PBEsol gives KLiTe2Zn in C2/m, monoclinic (remark: without LO-TO splitting) a top optical phonon of 360 cm⁻¹.
BEEF-vdW predicts that CaMgGa3 in I-4m2 has a lowest optical phonon at the zone centre (negative if imaginary) of 92.03 cm⁻¹.
r2SCAN gives Ag3Ca2Sr in P4/mmm, tetragonal a volume of 26.5 Å³ per atom.
r2SCAN gives Ca3Ga2Sr2 in C2/m, monoclinic a log moment slope with log volume of -0.55 and a hydrostatic bulk modulus of 22.5 GPa.